Computed values

crystal  space group  case  functional  remark  result
PtOF2  Pca21  platinum interstitial (Pt_i)  r2SCAN+rVV10 with HSE06 band edges  further charges may be stable  full width at half maximum of the emission band at room temperature for electron capture at charge +3 0.38 eV
chalcopyrite CdSiP2  -  cadmium antisite on the phosphorus site (Cd_P)  DD-RSH-CAM  further charges may be stable  PL band width W(300 K) for hole capture by the 0 state 0.27 eV
Ca4TiN4  P-1  Ti on Ca's site, site 2i at 0.26 0.77 0.52  r2SCAN with HSE06 band edges  further charges may be stable  PL band width W(300 K) for hole capture by the +1 state 0.47 eV
AgGaGeS4  I-4  Ga on Ag's site  r2SCAN with HSE06 band edges  further charges may be stable  PL band width W(300 K) for hole capture by the +1 state 0.49 eV
SrBi2O4  C2/m  oxygen interstitial (O_i)  HSE06 hybrid DFT  -  PL band width W(300 K) for hole capture by the -1 state 0.64 eV
Li5AlO4  Pbca  oxygen vacancy (V_O), Wyck. 8c, x/a = 0.23, y/b = 0.24, z/c = 0.75  r2SCAN with HSE06 band edges  further charges may be stable  PL band width W(300 K) for hole capture by the 0 state 0.73 eV
K5Y2Si4O13F  P21/m  oxygen antisite on the fluorine site (O_F)  r2SCAN with HSE06 band edges  further charges may be stable  full width at half maximum of the emission band at room temperature for electron capture at charge 0 0.72 eV
CaAl2O4  P21/c  Li on Ca's site, site 4e at 0.47 0.24 0.15  r2SCAN with HSE06 band edges  -  full width at half maximum of the emission band at room temperature for electron capture at charge 0 0.83 eV
KCuS  Pnma  magnesium on the copper site (Mg_Cu)  r2SCAN+rVV10 with HSE06 band edges  -  PL band width W(300 K) for hole capture by the 0 state 0.43 eV
Cs3Tb2DyS6  C2/m  sulfur vacancy (V_S), atomic position 4i: 0.23, 0, 0.68  r2SCAN+rVV10 with HSE06 band edges  further charges may be stable  PL band width W(300 K) for hole capture by the +1 state 0.45 eV
ZnAu2F8  P21/c  gold interstitial (Au_i)  r2SCAN with HSE06 band edges  -  PL band width W(300 K) for hole capture by the 0 state 0.45 eV
kesterite Ag2ZnSiSe4  -  silicon vacancy (V_Si)  r2SCAN with HSE06 band edges  further charges may be stable  PL band width W(300 K) for hole capture by the -1 state 0.39 eV